[WC] cadmium diarsenide (CdAs₂) (space group #98): conventional cell volume = 299.7 Å³, number of formula units Z = 4, volume per atom = 24.97 Å³
[r2SCAN+U] Mg₈Ni₁₅PtO₂₄ (space group #35): unit cell volume = 898.6 Å³, number of formula units Z = 2
[MACE-MPA-0 (machine-learned potential)] spinel tin nitride: unit-cell volume (56 atoms) = 743.1 Å³
[PET-OMat-S+D3(BJ) (machine-learned potential)] BiSb₃S₄TeSe (space group #8): volume of the unit cell = 525.1 Å³, number of formula units Z = 2